DFT results

PBEsol+DMFT gives orthorhombic intermetallic YZrNi2Al (Imm2) a Sommerfeld coefficient γ of 16.335 mJ/(mol K²).

r2SCAN gives BaAu3In2 (Cmcm) an energy above the convex hull of 29 meV per atom, a crystal binding energy relative to isolated atoms of 3.42 eV per atom, an electronic density of states at the Fermi level N(EF) of 0.48 per eV per atom, a band value of the electronic specific heat coefficient of 6.84 mJ/(mol K²), a volumetric mass density of 10.51 g/cc and an energy of formation including the spin-orbit interaction of -0.577 eV per atom.

harmonic phonons (r²SCAN+U, with PBEsol+U's Born charges) predicts that cubic Mg3NiO4 (magnesium nickel oxide) (Pm-3m) has a ratio of upper to lower edge of the lowest phonon band gap (r2SCAN+U, 1 if no gap) of 1, a phonon zero-point energy EZP from r2SCAN with a Hubbard U correction of 70.9 meV per atom, a r2SCAN+U vibrational entropy S_vib at 298 K of 117.6 J/(mol K) and a phonon heat capacity at 298 K in the harmonic approximation (r2SCAN+U) of 150.4 J/(mol K).

r2SCAN predicts that Sb-alloyed AgAl (Sb site fraction 4/10 on the Al sublattice) (remark: it fails the test of stability) has a volume change on formation from the elements of -0.397 %, an energy of formation ΔEf of 0.107 eV/atom and an energy relative to the lowest-energy decomposition products of 0.22 eV/atom.

r²SCAN+rVV10 gives monoclinic Ba4TeSeAt2 (P2/m) an energy above the convex hull of 6 meV per atom, an electronic density of states at the Fermi level N(EF) of 0.51 per eV per atom, a band value of the electronic specific heat coefficient of 9.68 mJ/(mol K²), a volumetric mass density of 5.81 g/cc and an energy of formation including the spin-orbit interaction of -1.771 eV per atom.

r²SCAN+rVV10 predicts that orthorhombic Hg2CdTeSe2 (Cmc21) has an energy above the convex hull of 43 meV per atom, a crystal binding energy relative to isolated atoms of 2.12 eV per atom, an electronic density of states at the Fermi level N(EF) of 0.002 per eV per atom, a band value of the electronic specific heat coefficient of 0.024 mJ/(mol K²), a volumetric mass density of 7.20 g/cc and an energy of formation including the spin-orbit interaction of -0.344 eV per atom.

r2SCAN predicts that cubic intermetallic ScNiIrSn (F-43m) has an energy above the convex hull of 71 meV per atom, a crystal binding energy relative to isolated atoms of 5.38 eV per atom, an electronic density of states at the Fermi level N(EF) of 0.45 per eV per atom, a band value of the electronic specific heat coefficient of 4.28 mJ/(mol K²), a volumetric mass density of 10.75 g/cc and an energy of formation including the spin-orbit interaction of -0.600 eV per atom.

r2SCAN gives tetragonal intermetallic Sr2Ag (I4/mcm) an energy above the convex hull of 31 meV per atom, a crystal binding energy relative to isolated atoms of 2.32 eV per atom, an electronic density of states at the Fermi level N(EF) of 0.81 per eV per atom, a band value of the electronic specific heat coefficient of 5.76 mJ/(mol K²) and a volumetric mass density of 4.10 g/cc.